Calculated properties

Q: What does r2SCAN give for In3AlP2Sb2 in Pm?
A: The heat of formation is -0.25 eV atom⁻¹.